1. cadmium germanium phosphide chalcopyrite: r²SCAN Fröhlich coupling constant αh 0.17, electron Fröhlich coupling constant 0.10
2. wurtzite cadmium telluride: r²SCAN Fröhlich coupling constant αh 0.76, electron Fröhlich coupling constant 0.31